Computed values

| compound | symmetry | system | functional | remark | result |
|---|---|---|---|---|---|
| Pd2HfSb | P4/mmm | - | r2SCAN | - | maximum ρλ over the transport axes 41.0 ×10⁻¹⁶ Ω m² |
| La$_{6}$MoO$_{12}$ | R$\bar{3}$ | - | MACE-MPA-0 (machine-learned potential) | without LO-TO splitting | ω$_{max}$(Γ) 667 cm-1 |
| ordered In$_{0.5}$Al$_{0.5}$Se | I4/mcm | T = 600 K | r2SCAN+rVV10 | - | frequency below which phonons contribute 50% of κ$_{L}$ in 100 nm grains 78 cm-1; frequency below which phonons contribute 90% of κ$_{L}$ in 100 nm grains 205 cm-1 |
| La$_{6}$Sb$_{3}$AsP$_{2}$ | C2/m | - | r2SCAN+rVV10 | - | barycentre of the filled part of the Sb 5p band referenced to the Fermi energy -1.47 eV; n(As 4s) per atom summed over filled states 1.5; barycentre of the filled part of the As 4s band referenced to the Fermi energy -9.82 eV; n(As 4p) per atom summed over filled states 3.9; barycentre of the filled part of the As 4p band referenced to the Fermi energy -1.84 eV; n(P 3p) per atom summed over filled states 4.0 |
| Ba$_{2}$Sr$_{5}$ | C2/m | - | r2SCAN | - | shortest Sr–Sr distance 4.18 Å; shortest Ba–Sr distance 4.22 Å |
| V$_{2}$IrNi$_{2}$Si$_{4}$ | P3m1 | +1% [0001] uniaxial strain | rMS-RPBEl | - | magnetization M 0.2 μB per atom |
| LuCrO$_{4}$Cl | C2/m | - | HSE06 | - | calculated bandgap energy 2.4 eV |
| BaSr$_{2}$CaS$_{4}$ | P2/m | - | r2SCAN | doubtful | electron effective mass m* 0.43 m0 |
| LuWO4 | P2/c | - | r2SCAN+U | - | calculated bandgap energy 1.5 eV |
| a-Sb$_{0.57}$Se$_{0.43}$ | - | - | r2SCAN+rVV10 | a learned potential made the glass; its conductivities tend to be high | Cahill-Pohl lower limit to the thermal conductivity at 300 K 0.28 W/(m·K); high-temperature minimum thermal conductivity (Cahill model) 0.29 W/(m·K); longitudinal sound velocity 2.42 km/s; shear wave speed 1.30 km/s |
| Sc$_{3}$Ru$_{3}$AsP$_{2}$ | P$\bar{6}$2m | - | r2SCAN | - | main component V$_{zz}$ of the EFG tensor at Sc -1.53 ×10²¹ V/m²; η$_{Q}$(Sc) 0.92; magnitude of e²qQ/h at the Sc site 8.12 MHz; highest Sc NQR frequency 1.58 MHz; main component V$_{zz}$ of the EFG tensor at Ru -2.57 ×10²¹ V/m²; η$_{Q}$(Ru) 0.11 |
| Al$_{7}$CrTa$_{16}$O$_{48}$ | Cmmm | - | r2SCAN | - | mean atomic volume 11 Å³/atom |
| Cs$_{2}$CrNp$_{2}$S$_{6}$ | C2/m | - | r2SCAN+rVV10 | - | main component V$_{zz}$ of the EFG tensor at Cs -14.9 ×10²¹ V/m²; η$_{Q}$(Cs) 0.11; magnitude of e²qQ/h at the Cs site 1.23 MHz; highest Cs NQR frequency 0.264 MHz |
| CaY$_{4}$Pt$_{5}$ | P4/mmm | - | r2SCAN | - | ω$_{p}$ 6.14 eV; root-mean-square Fermi velocity 8.06 ×10⁵ m/s; resistivity–mean free path product (ρλ) 10.9 ×10⁻¹⁶ Ω m²; lowest plasma frequency ω$_{p}$ 5.98 eV; largest principal plasma frequency 6.22 eV; product of resistivity and electron mean free path along the most favourable axis 10.3 ×10⁻¹⁶ Ω m² |
| Ca2Pd3AgSb4 | P-4m2 | - | r2SCAN | - | bulk modulus 80 GPa |
| C15b MgCu$_{4}$Sn | - | - | HSEsol | - | lowest zone-center optical phonon frequency (negative if imaginary) 74.63 cm-1 |